Task: estimate the DFT-r2SCAN result for MgAl₄ (space group Immm, No. 71).
Answer: elastic shear modulus 34.0 GPa, E 88.5 GPa, negative ratio of transverse to axial strain 0.30, calculated density 2.57 g cm⁻³, bulk modulus −V(∂P/∂V) 73.7 GPa and A^U 0.30